DFT results

| formula | symmetry | functional | remark | result |
|---|---|---|---|---|
| HfMoO4 | No. 65 | r2SCAN+rVV10 | - | cell volume V 143.4 Å³; number of formula units Z 2; volume per atom 11.95 Å³ |
| Ni3Al2ZnGa | No. 12 | MACE-MPA-0 (machine-learned potential) | - | volume of the conventional unit cell 189.1 Å³; number of atoms in the cell 14 |
| TlMnOSe | No. 129 | PET-OMat-S (machine-learned potential) | - | unit cell volume 188.4 Å³; number of atoms in the cell 8 |
| Pd3Si2 | R-3m | DFT (r2SCAN) | - | volume of the unit cell (hexagonal axes, 15 atoms) 214.6 Å³ |
| CrAg2 | No. 139 | PET-OMat-S (machine-learned potential) | - | conventional cell volume 103.6 Å³; number of atoms in the cell 6; volume per atom 17.27 Å³ |
| MoPd8 | No. 139 | DFT (r2SCAN) | - | cell volume V 268.6 Å³; number of formula units Z 2 |
| K2MgCdF6 | No. 123 | DFT (r2SCAN) | - | volume of the unit cell 147.0 Å³; number of atoms in the cell 10 |
| Zn3CdSe2STe | No. 25 | DFT (PBE) | - | volume of the unit cell 204.6 Å³; number of atoms in the cell 8 |
| Y8RuAg2 | No. 12 | DFT (r2SCAN) | - | cell volume V 596.2 Å³; number of formula units Z 2 |
| Cr2Pt3Cu | No. 123 | PET-OMat-S (machine-learned potential) | - | cell volume V (6 atoms) 81.74 Å³ |
| TaCuPtPd | No. 119 | hybrid DFT (HSE06) | - | conventional cell volume 117.7 Å³; number of formula units Z 2 |
| VPtGe | No. 11 | SevenNet-l3i5 (machine-learned potential) | doubtful: it relaxed to a cell whose proportions differ from the given one's by over 8% | cell volume (Z = 2) 86.99 Å³; volume per atom 14.50 Å³ |
| KSb2 | Fd-3m | MACE-MPA-0 (machine-learned potential) | - | cell volume 775.5 Å³; number of formula units Z 8; volume per atom 32.31 Å³ |
| In2MnSnTe4 | No. 121 | MACE-MPA-0 (machine-learned potential) | - | unit-cell volume 524.4 Å³; number of formula units Z 2 |
| HfNbSe2Te2 | P3m1 | DFT (LDA) | - | unit-cell volume 143.3 Å³; number of atoms in the cell 6 |
| In2PAs | P-4m2 | DFT (LDA) | - | unit cell volume 207.6 Å³; number of formula units Z 2; volume per atom 25.95 Å³ |